When cubic Cu3Ni (Pm-3m) is calculated with LDA, the unit-cell volume (4 atoms) is 42.43 Å³ and the volume per atom is 10.61 Å³.
When monoclinic C6H7NSe3 (P21/m) is calculated with HSE06+D3, the unit-cell volume is 462.5 Å³, the number of formula units Z is 2 and the volume per atom is 13.60 Å³.
When hexagonal Hf5B2 (P-6m2) is calculated with r²SCAN, the unit-cell volume (77 atoms) is 1304 Å³ and the volume per atom is 16.93 Å³.
When orthorhombic Ge3Si3C2 (Pmm2) is calculated with GFN1-xTB (tight binding), the unit-cell volume is 137.1 Å³, the number of formula units Z is 1 and the volume per atom is 17.14 Å³.
We ran r2SCAN+rVV10 on tetragonal CoAgAs (I4/mmm) and found that its unit-cell volume is 195.2 Å³ and its number of formula units Z is 4.
We ran GGA-PBEsol on orthorhombic Y4SbTe3 (Cmmm) and found that its unit-cell volume is 452.7 Å³ and its number of formula units Z is 2.
When PtAu2MoO6 (Pbcm) is calculated with r²SCAN, the unit-cell volume is 590.4 Å³, the number of formula units Z is 4 and the volume per atom is 14.76 Å³.
When tetragonal YIr2In7 (I4/mmm) is calculated with r²SCAN, the unit-cell volume is 452.0 Å³, the number of formula units Z is 2 and the volume per atom is 22.60 Å³.
We ran r²SCAN on tetragonal SrPd2Si2 (P4/nmm) and found that its unit-cell volume (Z = 2) is 185.1 Å³ and its volume per atom is 18.51 Å³.
We ran r²SCAN on rhombohedral La2CoSi (R3m) and found that its unit-cell volume (hexagonal axes, Z = 3) is 336.3 Å³.
When rhombohedral NaCa2Se (R-3m) is calculated with r²SCAN, the unit-cell volume (hexagonal axes, 60 atoms) is 2107 Å³.
We ran r2SCAN+rVV10 on BaCdSiSe4 (Fdd2) and found that its unit-cell volume is 6532 Å³ and its number of formula units Z is 32.